Simulation summary

Compound	Symmetry	Method	Result
Al$_2$Pt$_3$La	No. 191	r2SCAN meta-GGA	unit cell volume (Z = 1) 108.9 Å³
Bi$_2$SO$_5$	No. 1	HSE06 hybrid DFT	volume of the conventional unit cell 117.7 Å³; number of atoms in the cell 8; volume per atom 14.71 Å³
InAu$_5$La	No. 119	r2SCAN meta-GGA	unit-cell volume (Z = 2) 288.1 Å³
Sb$_2$Se$_3$	No. 62	PBE+D4	volume of the unit cell 528.3 Å³; number of formula units Z 4; volume per atom 26.41 Å³
Ta$_2$Ti$_2$C$_3$	No. 12	PET-OMat-S (machine-learned potential)	unit cell volume 170.6 Å³; number of atoms in the cell 14
Zn$_2$CaN$_2$	No. 164	r2SCAN meta-GGA	volume of the conventional unit cell 61.66 Å³; number of atoms in the cell 5; volume per atom 12.33 Å³
Ca$_4$H$_6$O	No. 137	r2SCAN meta-GGA	volume of the conventional unit cell (22 atoms) 315.0 Å³
AlAg$_3$	No. 166	DFT (PBEsol)	conventional cell volume (hexagonal axes, Z = 6) 393.1 Å³; volume per atom 16.38 Å³
epsilon-Fe$_2$N	-	r2SCAN meta-GGA	conventional cell volume 90.81 Å³; number of atoms in the cell 9; volume per atom 10.09 Å³
BiScNa$_2$Sb	No. 129	PET-OMat-S (machine-learned potential)	unit-cell volume (Z = 2) 314.5 Å³
LiTiPdAl	F-43m	PET-MAD-S 1.6+D3(BJ) (machine-learned potential)	unit cell volume (Z = 4) 226.2 Å³
Be$_3$Ta$_2$B	No. 25	r2SCAN meta-GGA	cell volume V 63.18 Å³; number of formula units Z 1; volume per atom 10.53 Å³